Calculated properties

monoclinic C₁₃H₁₈O₂S₅ (space group C2/c) by r2SCAN+rVV10 -> mean Bader charge (C) 0.04 e, mean Bader charge (H) 0.03 e, mean Bader charge (O) -1.20 e, mean Bader charge (S) 0.27 e